## Th2S3 (space group Pnma)
DFT (LDA) results
reflectance at 58.4 nm by TDDFT: 7.4 %
reflectance at 30.4 nm by TDDFT: 1.14 %
depth of absorption at 58.4 nm by TDDFT: 10.8 nm
depth of absorption at 30.4 nm by TDDFT: 32.5 nm